Ni₈B₂As (C2/m, No. 12) by DFT-r2SCAN -> ε′(633 nm) -6.8, optical dielectric constant (imaginary part, 633 nm) 21
V₂FeIr₃ (Cmmm, No. 65) by PET-OMat-S (machine-learned potential) -> E_form -0.42 eV per atom
Zn₃MnF₈ (Cm, No. 8) by r2SCAN+U -> zinc 3d occupation number per atom 10, mean energy of the filled zinc 3d states measured from the valence band edge -4.32 eV, manganese 3d occupation number per atom 5.1, mean energy of the filled manganese 3d states measured from the valence band edge -1.45 eV, fluorine 2p occupation number per atom 5.8, mean energy of the filled fluorine 2p states measured from the valence band edge -4.08 eV
bilayer with WS₂ on top of MoSTe by r2SCAN+rVV10 with HSE06 band edges -> conduction band discontinuity ΔEc (positive if higher in the top layer) -0.486 eV
Tl₃OI (P6₃/mmc, No. 194) by r2SCAN+rVV10 -> electron effective mass in the ab plane 0.27 m_0, electron m* (∥ c) 0.34 m_0
(110) Mg₃HfNi₄ surface (P4/mmm, No. 123), 6.5 Å film by DFT-PBEsol -> vacuum work function 4.16 eV
theta-TaN (P-6m2), holes by r2SCAN + spin-orbit coupling (remark: The undoped crystal's own electrons and holes change the coefficient by 10 μV/K or more up to 10¹⁹ per cm³ at 300 K, up to 10²⁰ at 600 K and up to 10²⁰ at 900 K, and the second set's often at heavier doping and lower temperature too. Those values hang on the overlap, and on giving electrons and holes the same relaxation time. r2SCAN can close a real gap. HSE06 gives these bands no gap) -> S at carrier concentration 1e+18 cm⁻³ and T = 600 K 38 μV/K, S at carrier concentration 1e+19 cm⁻³ and T = 600 K 43 μV/K, S at carrier concentration 1e+20 cm⁻³ and T = 600 K 69 μV/K
Rh5Ir (C2/m) by DFT-r2SCAN -> shear modulus μ 175 GPa, E 440 GPa, Poisson's ratio ν 0.25, volumetric mass density 14.2 g/cm3, hydrostatic bulk modulus 299 GPa, A^U 0.25
Mg₈B₅N₁₀I (Imma, No. 74), at 300 K by DFT-r2SCAN -> median mean free path of heat-carrying phonons 35 nm, median group velocity of heat-carrying phonons 2.5 km s⁻¹, median phonon lifetime (heat-carrying modes) 12 ps
(10-10) TaCo₃ surface (P6₃/mmc, No. 194), 8.8 Å film by HSEsol -> near-Fermi-level density of states (DOS, window half-width ≈ 0.2 eV) 0.344 states/eV per atom, spin polarisation in the vicinity of the Fermi level -26.05 %, maximum spin magnetic moment on a single atom 1.893 μ_B
Zn5Se4S (R3m), holes by r2SCAN + spin-orbit coupling -> S at carrier concentration 1e+18 cm⁻³ and T = 900 K 646 μV/K, S at carrier concentration 1e+19 cm⁻³ and T = 900 K 449 μV/K, S at carrier concentration 1e+20 cm⁻³ and T = 900 K 263 μV/K, S at carrier concentration 1e+21 cm⁻³ and T = 900 K 128 μV/K
Ba₂OAtF (C2/m, No. 12) by r2SCAN+rVV10 -> calculated electronic band gap 3.32 eV
LaPdSb₂ (P4/nmm, No. 129) by DFT-r2SCAN -> SC gap 1.3 meV, superconducting gap spread 55 %, London length λL 85 nm, coherence length ξ 28 nm, Sommerfeld constant γ including the electron-phonon factor (1 + λ) 18 mJ/(K² mol of formula units), density of states at the Fermi level for both spins 0.74 per eV per atom
TaZr₂Ge₆ (C222, No. 21) by PET-OMat-S (machine-learned potential) -> shear modulus (VRH average) 80.66 GPa, polycrystalline Young's modulus (Hill) 198.2 GPa, ν (Hill average) 0.229, longitudinal sound velocity vl (polycrystalline) 5.246 km s⁻¹, isotropic aggregate VS 3.111 km s⁻¹, elastic Debye temperature θD 393.6 K
CaIrZnGe (R3m) by DFT-r2SCAN -> shear modulus μ 34.7 GPa, E 91.2 GPa, Poisson's ratio ν 0.31, volumetric mass density 7.62 g/cm3, hydrostatic bulk modulus 73.9 GPa, A^U 0.72
Hf2Fe12P7 (P-6) by DFT-r2SCAN -> DOS(EF) 0.26 per eV per atom